Computed values

formula & space group & case & functional & surface electron affinity [eV] \\
\hline
tetragonal Ca3 S4 Sn1 & P4/mmm & (111) slab, outermost layer half a plane of SnS, subsurface CaS, from the bulk band edges & DFT (r2SCAN) & 2.79 \\
orthorhombic Mn1 S4 Y2 & Cmc2$_1$ & (100) slab, outermost layer Mn1 S4 Y2, subsurface Mn1 S4 Y2, from the bulk band edges & DFT (r2SCAN) & 4.25 \\
sulvanite-type Cu$_3$TaTe$_4$ & - & (111) slab, outermost layer 3 Cu, subsurface 3 Te, from the bulk band edges & hybrid DFT (HSE06) & 4.32 \\
triclinic Ca1 Cr1 O7 P2 & P$\bar{1}$ & (101) slab, outermost layer 2 O, subsurface Cr, from the bulk band edges & hybrid DFT (HSE06) & 1.81 \\